With r2SCAN, we obtain for half-Heusler ScPtSb a unit-cell volume (Z = 4) of 256.2 Å³. With PBEsol, we obtain for orthorhombic Sb2GaP3 (space group Imm2, no. 44) a unit-cell volume (Z = 2) of 254.8 Å³. With HSE06, we obtain for MoNiCu (space group I4mm) a unit-cell volume of 74.83 Å³ and a number of atoms in the cell of 6. Calculations on cubic RbVF3 (space group Pm-3m, no. 221) with r2SCAN yield a unit-cell volume of 72.90 Å³ and a number of atoms in the cell of 5. Calculations on orthorhombic Ca3Zn3Al2 (space group Pnma, no. 62) with r2SCAN yield a unit-cell volume (Z = 4) of 745.0 Å³. With HSE06, we obtain for monoclinic Mg10Ni5Sc4O21 (space group C2/m, no. 12) a unit-cell volume (80 atoms) of 800.8 Å³. Calculations on trigonal GaAl2PSb2 (space group P3m1, no. 156) with PBEsol yield a unit-cell volume of 157.1 Å³, a number of formula units Z of 1 and a volume per atom of 26.18 Å³. With r²SCAN+rVV10, we obtain for cubic Ba2AgP (space group Fm-3m, no. 225) a unit-cell volume of 486.7 Å³ and a number of formula units Z of 4.